DFT results

At the r2SCAN level, In3GaAlP5 [Imm2] shows a hole mass (harmonic mean over directions) of 0.231 m_e.

At the r2SCAN level, ScAl6GaP8 [P3m1] shows a hole mass (harmonic mean over directions) of 0.448 m_e.

At the PBEsol level, KNaYScTe4 [P2/m] shows a hole mass (harmonic mean over directions) of 0.285 m_e, a shear modulus (Hill average) of 18.58 GPa, a Young's modulus (Hill average) of 46.69 GPa, a highest zone-centre vibration of the computed cell of 216.1 cm⁻¹, an energy of mixing from K2YScTe4 and Na2YScTe4 in the P2/m structure of 19.50 meV/atom and a Poisson's ratio (Hill average) of 0.256.

According to PBEsol, CuCNSe [P6_3mc] has a hole mass (harmonic mean over directions) of 0.515 m_e, a shear modulus (Hill average) of 14.85 GPa, a Young's modulus (Hill average) of 40.35 GPa, an elastic constant C11 of 52.65 GPa and an elastic constant C12 of 32.00 GPa.

At the PBEsol level, HgGa2PbCl4 [C2/m] shows a hole mass (harmonic mean over directions) of 0.506 m_e, a shear modulus (Hill average) of 8.76 GPa, a Young's modulus (Hill average) of 23.21 GPa, a Poisson's ratio (Hill average) of 0.326 and a longitudinal speed of sound in a polycrystal of 2.490 km/s.

According to vdW-DF2, SrLiCuO2 [Imma] ((1,1) superlattice) (remark: doubtful) has a hole mass (harmonic mean over directions) of 0.993 m_e.

According to rVV10, C7H6ClN3O4S2 [P1] (biaxially strained by +1% in the (001) plane) (remark: doubtful: the cell isn't fully relaxed) has a hole mass (harmonic mean over directions) of 5.057 m_e, an energy relative to the unstrained cell of 0.162 meV/atom and a mean in-plane stress, positive in tension of 0.240 GPa.

At the r2SCAN level, YAlWO6 [P312] shows a hole mass (harmonic mean over directions) of 1.815 m_e.

According to r2SCAN, Li2La4AgAuO4Se4 [I-42m] has a hole mass (harmonic mean over directions) of 0.578 m_e and an energy of mixing from LiLa2AgO2Se2 and LiLa2AuO2Se2 in the P-4m2 structure of -0.251 meV/atom.

At the rVV10 level, a sheet of KPb2C2O6F [P6_3/mmc] (1L) shows a hole mass (harmonic mean over directions) of 1.918 m_e.

According to HLE17, BiNbO4 [Cmc2_1] has a hole mass (harmonic mean over directions) of 1.700 m_e.

At the PBEsol level, SrCd2F6 [C2/m] (remark: doubtful) shows a hole mass (harmonic mean over directions) of 5.190 m_e.

At the LDA level, BeCd2STe2 [Cm] shows a hole mass (harmonic mean over directions) of 0.243 m_e.

According to PBEsol, Pb4Mg2Se5Te [P-3m1] (+2.4% biaxial strain in (11-20), no Poisson relaxation) has a hole mass (harmonic mean over directions) of 0.155 m_e, an energy relative to the unstrained cell of 11.44 meV/atom and a mean in-plane stress, positive in tension of 2.706 GPa.

According to r2SCAN, CuAgSb2S4 [Pmn2_1] has a hole mass (harmonic mean over directions) of 0.763 m_e.

According to rev-vdW-DF2, InAl3P3Sb [Pmm2] (remark: doubtful) has a hole mass (harmonic mean over directions) of 0.247 m_e.